FeMnPdNi in Pmmm by PBEsol (remark: another spin order may be lower) -> total spin moment 7.10 μB per formula unit
La3BeScS7 in P63 by HSE06 -> net moment per formula unit 0.00 μB
KCaAsO$_4$·8H$_2$O in Amm2 by r²SCAN+rVV10 -> total spin moment 0.00 μB per formula unit
TlLu(SO4)2 in R-3 by r²SCAN+rVV10 -> magnetic moment per formula unit 0.00 μB